Compound; Space group; System; Functional; Result
CaAl₂Te₄; P4/nbm; 300 K; r2SCAN+rVV10; "phonon thermal conductivity along the a axis 1.3 W/m-K; b-direction phonon thermal conductivity kph 1.3 W/m-K; κph ∥ c 3.0 W/m-K"
InAl₂F₉; P321; 300 K; DFT-r2SCAN; "κph 3.9 W/m-K; κL (isotopically pure) 3.9 W/m-K; κ_lat (grain size 100 nm) 3.0 W/m-K; phonon thermal diffusivity 1.5 mm²/s; CV per unit volume 2.64 MJ/(m³ K); heat-capacity-weighted relative anharmonic linewidth (% of phonon frequency) 2.5"
Sr₂PdSn₂O₈; C2/m; 300 K; DFT-r2SCAN; "κph 10 W/m-K; κL (isotopically pure) 10 W/m-K; κ_lat (grain size 100 nm) 5.5 W/m-K; phonon thermal diffusivity 4.7 mm²/s; CV per unit volume 2.22 MJ/(m³ K); heat-capacity-weighted relative anharmonic linewidth (% of phonon frequency) 1.1"
YbCuW₂O₈; P2/c; 300 K; DFT-r2SCAN; "κph 1.7 W/m-K; κL (isotopically pure) 1.7 W/m-K; κ_lat (grain size 100 nm) 1.5 W/m-K; phonon thermal diffusivity 0.67 mm²/s; CV per unit volume 2.60 MJ/(m³ K); heat-capacity-weighted relative anharmonic linewidth (% of phonon frequency) 3.6"